Simulation summary

Sn2PdBa (Cmcm, #63) was studied in DFT (r2SCAN), where its N(EF) equals 0.51 per eV per atom.
Within DFT (r2SCAN), In3Zn (R-3m, #166) is found to have a N(EF) of 0.37 per eV per atom.
Li5Ce3S8 (R-3m) was studied in DFT (r2SCAN), where its N(EF) equals 0.80 per eV per atom.
Within DFT (r2SCAN), IrCr2C (P63/mmc, #194) is found to have a N(EF) of 0.66 per eV per atom.
U3Tl2Te6 (C2/m, #12) was studied in r2SCAN+rVV10, where its N(EF) equals 0.46 per eV per atom.
Within DFT (r2SCAN), Ba2Ni2CuN2 (Cmce) is found to have a N(EF) of 0.30 per eV per atom.
Within DFT (r2SCAN), Pd3Pt4In (C2/m) is found to have a N(EF) of 1.09 per eV per atom.
Zr2P (Pnma, #62) was studied in DFT (r2SCAN), where its N(EF) equals 0.77 per eV per atom.
Ga2Au4Zr (R-3m, #166) was studied in DFT (r2SCAN), where its N(EF) equals 0.49 per eV per atom.
Sn2In2Ba3 (C2/m, #12) was studied in DFT (r2SCAN), where its N(EF) equals 0.53 per eV per atom.
La6Cu2Al (Immm) was studied in DFT (r2SCAN), where its N(EF) equals 1.22 per eV per atom.
Zr8Co3Zn (C222) was studied in DFT (r2SCAN), where its N(EF) equals 1.11 per eV per atom.
Within r2SCAN+U, RuNiSr2O6 (P4/mnc, #128) is found to have a N(EF) of 0.46 per eV per atom.
Within DFT (r2SCAN), CuRhMg4La2 (Amm2, #38) is found to have a N(EF) of 0.51 per eV per atom.
Sn2AuCuLa (P4/nmm, #129) was studied in DFT (r2SCAN), where its N(EF) equals 0.37 per eV per atom.
NiAmAtO6 (P312) was studied in r2SCAN+U, where its N(EF) equals 0.031 per eV per atom.
La3Ni2Ir7 (R-3m) was studied in DFT (r2SCAN), where its N(EF) equals 0.91 per eV per atom.
Al3Co2La5 (Cmcm, #63) was studied in DFT (r2SCAN), where its N(EF) equals 0.89 per eV per atom.
Sc3Mg3Pd2Pt (P-62m) was studied in DFT (r2SCAN), where its N(EF) equals 0.70 per eV per atom.
Zr4N (Cmce, #64) was studied in DFT (r2SCAN), where its N(EF) equals 0.55 per eV per atom.
PtRh2Co2 (C2/m, #12) was studied in DFT (r2SCAN), where its N(EF) equals 0.93 per eV per atom.
Within DFT (r2SCAN), Y2Ir3Ge (P63/mmc) is found to have a N(EF) of 0.60 per eV per atom.
Sr9Bi3N2 (P-3m1) was studied in r2SCAN+rVV10, where its N(EF) equals 0.22 per eV per atom.
AlZnTa2 (Amm2, #38) was studied in DFT (r2SCAN), where its N(EF) equals 0.45 per eV per atom.
Within DFT (r2SCAN), Al6Pd5Ir (Immm, #71) is found to have a N(EF) of 0.35 per eV per atom.
Rh2NbHf3 (P4/mmm, #123) was studied in DFT (r2SCAN), where its N(EF) equals 0.64 per eV per atom.
Zn4AuAg3Sr2 (P-4m2, #115) was studied in DFT (r2SCAN), where its N(EF) equals 0.45 per eV per atom.
Within r2SCAN+rVV10, RhSr4 (Cmce, #64) is found to have a N(EF) of 0.69 per eV per atom.
Within DFT (r2SCAN), LaIrGe (P63/mmc) is found to have a N(EF) of 0.72 per eV per atom.
Within DFT (r2SCAN), SnZr4SiC2 (P-6m2, #187) is found to have a N(EF) of 0.31 per eV per atom.
Within DFT (r2SCAN), Ir3Hf2Mg2 (R-3m, #166) is found to have a N(EF) of 0.50 per eV per atom.
Au2MgSb (P4/mmm, #123) was studied in DFT (r2SCAN), where its N(EF) equals 0.28 per eV per atom.